Calculated properties

- NaTCM (NaC4N3) in No. 2: DFT (r2SCAN) stiffness coefficient c11 24.6 GPa, stiffness coefficient c12 14.7 GPa, stiffness coefficient c13 8.7 GPa, stiffness coefficient c22 40.8 GPa, stiffness coefficient c23 23.2 GPa, stiffness coefficient c33 56.5 GPa
- HfZrGa2 in No. 119: DFT (r2SCAN) stiffness coefficient c11 212 GPa, stiffness coefficient c12 93.0 GPa, stiffness coefficient c13 65.7 GPa, stiffness coefficient c33 283 GPa, stiffness coefficient c44 70.9 GPa, stiffness coefficient c66 142 GPa
- silicon aluminum oxynitride glass (Si0.76Al0.24O1.102N0.519): a learned potential ρ 2.662 g/cm^3, number density 79.681 atoms/nm³, average coordination number of the cations 4.047
- Ba4Ni in No. 221: DFT (r2SCAN) (remark: metallic, and in good metals electrons carry most of the heat) Pugh ratio (K/G) 1.64, longitudinal sound velocity v_L 2.45 km/s, v_t 1.42 km/s, Debye sound velocity v_D 1.58 km/s, Debye temperature T_D 127 K, minimum phonon thermal conductivity 0.21 W m⁻¹ K⁻¹
- Cd3BeSe4 in P-43m, Al on Be's site: r2SCAN+rVV10 with HSE06 band edges donor level (+/0) above E_v 2.10 eV, donor level (+/0) below E_c 0.02 eV
- SrCaCr(PO4)2 in No. 2: r2SCAN+U energy above hull (E_hull) 34 meV per atom, mass density 3.73 g/cm^3
- BiScSe3 in No. 160: DFT (r2SCAN) mean atomic volume 27.4 Å³/atom
- SrMg2Ti2O7 in No. 1, Cm order with 67% unlike pairs: hybrid DFT (HSE06) mean atomic volume 11.3 Å³/atom